When triiron nitride (Fe<sub>3</sub>N) in P6<sub>3</sub>22, no. 182 is calculated with r²SCAN, the volume of the conventional unit cell (Z = 2) is 81.52 Å³.

We ran r²SCAN on Ta<sub>2</sub>WAu intermetallic in Ama2, no. 40 and found that its volume of the unit cell is 273.6 Å³, its number of formula units Z is 4 and its volume per atom is 17.10 Å³.

When Cs<sub>2</sub>HgCdZnSnSb<sub>4</sub> in C222, no. 21 is calculated with HSE06, the volume of the conventional unit cell is 1567 Å³, the number of atoms in the cell is 40 and the volume per atom is 39.17 Å³.

When A15 V<sub>3</sub>Pb is calculated with SevenNet-0 (machine-learned potential), the unit cell volume (8 atoms) is 127.0 Å³.